C15H13N3OS2 (P-1) was studied in r2SCAN+rVV10, where its electron effective mass m* equals 3.90 m_e.